Computed values

As4CsRh2Ru2Sr (space group P-4m2) / r²SCAN / unit cell volume: 222.5 Å³ / number of formula units Z: 1
Ca2MgTe2S (space group Immm) / WC / volume of the unit cell (Z = 2): 324.5 Å³
MAX-phase CGeTi2 / vdW-DF-cx / cell volume V (Z = 2): 105.4 Å³ / volume per atom: 13.17 Å³
AgCaCdSi2 (space group I-4m2) / mBEEF / volume of the conventional unit cell (Z = 2): 200.9 Å³ / volume per atom: 20.09 Å³
NaCl-type lanthanum monophosphide / GGA-PBEsol / cell volume V: 213.5 Å³ / number of formula units Z: 4
CdLiSb (space group P63/mmc) / r²SCAN / unit cell volume (6 atoms): 148.7 Å³
Co4Mn3 (space group R-3m) / SevenNet-l3i5 (machine-learned potential) / cell volume V (hexagonal axes): 221.0 Å³ / number of atoms in the cell: 21
Li2P2S6 (space group Pnnm) / r²SCAN / conventional cell volume: 432.8 Å³ / number of atoms in the cell: 20 / volume per atom: 21.64 Å³
MgSn (space group Pmmn) / MACE-MPA-0 (machine-learned potential) / conventional cell volume (Z = 2): 98.06 Å³
NbO6SnSr2 (space group I4/m) / HSE / unit-cell volume: 273.4 Å³ / number of atoms in the cell: 20
Ag5Al6 (space group Cm) / r²SCAN / cell volume: 361.5 Å³ / number of atoms in the cell: 22
Bi2GeTe4 (space group R-3m) / r2SCAN+rVV10 / unit-cell volume (hexagonal axes, 21 atoms): 684.5 Å³
AuO2Sr (space group R-3m) / MACE-MPA-0 (machine-learned potential) / conventional cell volume (hexagonal axes): 244.7 Å³ / number of atoms in the cell: 12
ordered In0.25Al0.75Se (space group P63mc) / PET-MAD-S 1.6+D3(BJ) (machine-learned potential) / volume of the unit cell: 412.1 Å³ / number of atoms in the cell: 16
Cs3KTe2 (space group P-4m2) / r²SCAN / cell volume: 341.3 Å³ / number of formula units Z: 1 / volume per atom: 56.88 Å³
MgZn2-type Al2Hf / GGA-PBEsol / volume of the unit cell (Z = 4): 203.0 Å³
AlInSe3 (space group P63/mmc) / SevenNet-l3i5 (machine-learned potential) / volume of the conventional unit cell: 250.7 Å³ / number of atoms in the cell: 10 / volume per atom: 25.07 Å³
germanium carbide (GeC) (space group R-3m) / GFN1-xTB (tight binding) / cell volume (hexagonal axes, Z = 6): 155.1 Å³ / volume per atom: 12.92 Å³
AsHgInSe (space group Cm) / N12 / unit cell volume: 230.5 Å³ / number of atoms in the cell: 8
ordered Sn0.6Ge0.1Si0.3 (space group Cm) / GGA-PBEsol / unit cell volume: 569.1 Å³ / number of atoms in the cell: 20
BiCZr6 (space group R-3) / MS-B86bl / cell volume V (hexagonal axes): 513.1 Å³ / number of atoms in the cell: 24
CoGe4Ni3 (space group Pm) / PET-OMat-S (machine-learned potential) / unit cell volume: 108.2 Å³ / number of atoms in the cell: 8
GdHfRe4 (space group P63mc) / r²SCAN / cell volume V: 215.3 Å³ / number of formula units Z: 2
F6Rb5 (space group C2/m) / r²SCAN / unit-cell volume (22 atoms): 544.1 Å³ / volume per atom: 24.73 Å³
ordered In0.75Ga0.25N (space group P3m1) / GGA-PBE / volume of the unit cell (8 atoms): 120.3 Å³
AgAuBr2 (space group C2/m) / HSEsol / unit cell volume (Z = 2): 219.8 Å³
Cr4MgS8 (space group F-43m) / r²SCAN / volume of the unit cell: 977.1 Å³ / number of atoms in the cell: 52
O6Pb2ScV (space group Amm2) / LDA / conventional cell volume (Z = 2): 258.6 Å³
Cu8Ge (space group I4/mmm) / r2SCAN+rVV10 / cell volume V (Z = 2): 210.4 Å³
Bi4ClI3S4 (space group P3m1) / rVV10 / unit cell volume: 390.2 Å³ / number of formula units Z: 1
CoIrNi2OsPt3Rh2 (space group P4mm) / r²SCAN / unit cell volume: 135.1 Å³ / number of atoms in the cell: 10 / volume per atom: 13.51 Å³
AsCu3SSe3 (space group R3m) / GGA-PBEsol / unit-cell volume (hexagonal axes, 24 atoms): 454.3 Å³